Simulation summary

- In2Al4As5Sb (space group P3m1, No. 156): DFT (r2SCAN) unit cell volume (Z = 1) 308.8 Å³
- LaAuGe (space group P63mc, No. 186): r2SCAN+rVV10 unit cell volume 141.4 Å³, number of formula units Z 2
- WS2O (space group P6/mmm, No. 191): r2SCAN+SOC unit cell volume 271.9 Å³, number of formula units Z 3
- Sb2Te3 (space group R-3m, No. 166): PET-MAD-S 1.6+D3(BJ) (machine-learned potential) unit cell volume (hexagonal axes) 493.3 Å³, number of formula units Z 3
- VPt2 (space group Cmcm, No. 63): hybrid DFT (HSE06) unit cell volume (12 atoms) 173.6 Å³
- MoOCl4 (space group I4, No. 79): r2SCAN+rVV10 unit cell volume 273.6 Å³, number of formula units Z 2
- NbCuNi (space group Pma2, No. 28): MACE-MPA-0 (machine-learned potential) unit cell volume 162.3 Å³, number of atoms in the cell 12
- LaInO3 (space group P63/mmc, No. 194): r2SCANh unit cell volume (10 atoms) 156.0 Å³
- Au5Ag2Cu (space group I4/mmm, No. 139): EAM (force field) unit cell volume 260.2 Å³, number of atoms in the cell 16, volume per atom 16.26 Å³
- RhIr3 (space group Cmmm, No. 65): r2SCAN+SOC unit cell volume 112.8 Å³, number of atoms in the cell 8
- Nb2Al3Pt3 (space group Pmmn, No. 59): r2SCAN+D3(BJ) unit cell volume (16 atoms) 247.1 Å³, volume per atom 15.45 Å³
- GaAl2P3 (space group P3m1, No. 156): DFT (r2SCAN) unit cell volume 122.4 Å³, number of formula units Z 1